Computed values

r²SCAN predicts that YIn(AsO4)2 [I-4m2] has a stiffness coefficient c11 of 238 GPa, a stiffness coefficient c12 of 44.7 GPa, a stiffness coefficient c13 of 106 GPa, a stiffness coefficient c33 of 343 GPa, a stiffness coefficient c44 of 66.5 GPa and a stiffness coefficient c66 of 21.8 GPa. PET-OMat-S (machine-learned potential) gives Ag2Au3Zn [P4/mmm] (on the lattice of Ag2Pd3Zn) (remark: without LO-TO splitting) a maximum zone-center phonon frequency (no LO-TO splitting) of 195 1/cm. r²SCAN+rVV10 gives C16H11Cl2NOS [P-1] a N quadrupolar coupling magnitude of 3.33 MHz, a highest N NQR frequency of 2.94 MHz, a principal component of the electric field gradient at the sulfur site of -23.9 ×10²¹ V/m², a S quadrupolar asymmetry parameter ηQ of 0.75, a S quadrupolar coupling magnitude of 40.2 MHz and a highest S NQR frequency of 21.9 MHz. r²SCAN+rVV10 gives Ba4P3 [Pbam] a formation energy relative to the convex hull of 0.0 meV per atom, a cohesive energy of 4.07 eV/atom and a D_calc of 4.55 g/cm3.